Calculated properties

DFT-r2SCAN predicts that HfTi2SnC [P4/mmm] has an imaginary part of the interband dielectric function at 0.5 eV of 59, an imaginary part of the interband dielectric function at 0.75 eV of 40, an imaginary part of the interband dielectric function at 1 eV of 29, an imaginary part of the interband dielectric function at 1.25 eV of 23, an imaginary part of the interband dielectric function at 1.5 eV of 18 and an imaginary part of the interband dielectric function at 2 eV of 17.
DFT-r2SCAN predicts that MnPt6In [P4/mmm] has an imaginary part of the interband dielectric function at 3 eV of 15 and an imaginary part of the interband dielectric function at 5 eV of 5.4.
DFT-r2SCAN predicts that BiAuAg2 [P4/mmm, tetragonal] has an imaginary part of the interband dielectric function at 3 eV of 9.0 and an imaginary part of the interband dielectric function at 5 eV of 5.8.
DFT-r2SCAN gives strontium (Sr) [P63/mmc, hexagonal] an imaginary part of the interband dielectric function at 3 eV of 2.1 and an imaginary part of the interband dielectric function at 5 eV of 1.4.
DFT-r2SCAN gives MnW4Ta5 [P4/mmm, tetragonal] an imaginary part of the interband dielectric function at 0.5 eV of 54, an imaginary part of the interband dielectric function at 0.75 eV of 27, an imaginary part of the interband dielectric function at 1 eV of 26, an imaginary part of the interband dielectric function at 1.25 eV of 37, an imaginary part of the interband dielectric function at 1.5 eV of 24 and an imaginary part of the interband dielectric function at 2 eV of 17.
DFT-r2SCAN predicts that LaIrAuGa2 [P4/nmm] has an imaginary part of the interband dielectric function at 0.5 eV of 78, an imaginary part of the interband dielectric function at 0.75 eV of 52, an imaginary part of the interband dielectric function at 1 eV of 37, an imaginary part of the interband dielectric function at 1.25 eV of 27, an imaginary part of the interband dielectric function at 1.5 eV of 23 and an imaginary part of the interband dielectric function at 2 eV of 16.
DFT-r2SCAN gives Mo2ZrB4 [Immm, orthorhombic] an imaginary part of the interband dielectric function at 3 eV of 14 and an imaginary part of the interband dielectric function at 5 eV of 14.
DFT-r2SCAN gives Mg2Pt9Cu [P4/mmm] an imaginary part of the interband dielectric function at 3 eV of 12 and an imaginary part of the interband dielectric function at 5 eV of 4.4.
DFT-r2SCAN predicts that Nb2Ta2SrO6 [P4/mmm, tetragonal] has an imaginary part of the interband dielectric function at 3 eV of 7.4 and an imaginary part of the interband dielectric function at 5 eV of 4.2.
DFT-r2SCAN predicts that Hf2RuZn [P4/mmm] has an imaginary part of the interband dielectric function at 0.5 eV of 8.3, an imaginary part of the interband dielectric function at 0.75 eV of 27, an imaginary part of the interband dielectric function at 1 eV of 34, an imaginary part of the interband dielectric function at 1.25 eV of 41, an imaginary part of the interband dielectric function at 1.5 eV of 32 and an imaginary part of the interband dielectric function at 2 eV of 24.
DFT-r2SCAN predicts that Au2GeP2 [C2/m, monoclinic] has an imaginary part of the interband dielectric function at 3 eV of 15 and an imaginary part of the interband dielectric function at 5 eV of 11.
DFT-r2SCAN gives GaRuMnV [P4mm, tetragonal] an imaginary part of the interband dielectric function at 0.5 eV of 26, an imaginary part of the interband dielectric function at 0.75 eV of 29, an imaginary part of the interband dielectric function at 1 eV of 17, an imaginary part of the interband dielectric function at 1.25 eV of 14, an imaginary part of the interband dielectric function at 1.5 eV of 28 and an imaginary part of the interband dielectric function at 2 eV of 31.
DFT-r2SCAN gives Cd3Ce [Fm-3m, cubic] an imaginary part of the interband dielectric function at 3 eV of 16 and an imaginary part of the interband dielectric function at 5 eV of 5.6.
DFT-r2SCAN predicts that CoHf6Ge2 [P-62m, hexagonal] has an imaginary part of the interband dielectric function at 3 eV of 15 and an imaginary part of the interband dielectric function at 5 eV of 8.6.
DFT-r2SCAN predicts that SnPtSc2 [P21/m, monoclinic] has an imaginary part of the interband dielectric function at 3 eV of 10 and an imaginary part of the interband dielectric function at 5 eV of 11.
DFT-r2SCAN gives AuRh2Hf2 [P4/mbm, tetragonal] an imaginary part of the interband dielectric function at 0.5 eV of 93, an imaginary part of the interband dielectric function at 0.75 eV of 54, an imaginary part of the interband dielectric function at 1 eV of 38, an imaginary part of the interband dielectric function at 1.25 eV of 29, an imaginary part of the interband dielectric function at 1.5 eV of 20 and an imaginary part of the interband dielectric function at 2 eV of 17.
DFT-r2SCAN gives IrZrSc2 [Cmcm, orthorhombic] an imaginary part of the interband dielectric function at 0.5 eV of 66, an imaginary part of the interband dielectric function at 0.75 eV of 41, an imaginary part of the interband dielectric function at 1 eV of 36, an imaginary part of the interband dielectric function at 1.25 eV of 30, an imaginary part of the interband dielectric function at 1.5 eV of 25 and an imaginary part of the interband dielectric function at 2 eV of 19.
DFT-r2SCAN gives Ir4Mg2Sc2B [I4/mmm, tetragonal] an imaginary part of the interband dielectric function at 3 eV of 18 and an imaginary part of the interband dielectric function at 5 eV of 10.
DFT-r2SCAN gives BaCaAg2Zn2 [P-3m1] an imaginary part of the interband dielectric function at 3 eV of 3.6 and an imaginary part of the interband dielectric function at 5 eV of 3.0.
DFT-r2SCAN predicts that TiMo5Si2 [P-4m2] has an imaginary part of the interband dielectric function at 3 eV of 26 and an imaginary part of the interband dielectric function at 5 eV of 12.
DFT-r2SCAN gives CaMgAuAl [Cmc21] an imaginary part of the interband dielectric function at 3 eV of 11 and an imaginary part of the interband dielectric function at 5 eV of 3.8.
DFT-r2SCAN gives Pd4Te [Fdd2, orthorhombic] an imaginary part of the interband dielectric function at 3 eV of 12 and an imaginary part of the interband dielectric function at 5 eV of 5.6.
DFT-r2SCAN gives PdSrP [P213, cubic] an imaginary part of the interband dielectric function at 3 eV of 9.8 and an imaginary part of the interband dielectric function at 5 eV of 4.9.
DFT-r2SCAN gives BiSn4Ba [Immm, orthorhombic] an imaginary part of the interband dielectric function at 3 eV of 7.7 and an imaginary part of the interband dielectric function at 5 eV of 5.6.